glassy Zr18.18Al18.18O63.64, vanadium dopant on a zirconium site, averaged over sites | HSE06 (remark: this method missed its lab check; a learned potential made the glass; only 3 of 6 sites gave a value; often inside a band) | vertical level above valence band (charge -1 to -2) 5.76 eV | vertical level below conduction band (charge -1 to -2) -0.29 eV